HISS run on hexagonal Pd2Ge in P-62m finished: cell volume (Z = 3) = 132.8 Å³
SevenNet-l3i5 (machine-learned potential) run on YZrIn2 in Fm-3m finished: cell volume (16 atoms) = 390.3 Å³, volume per atom = 24.39 Å³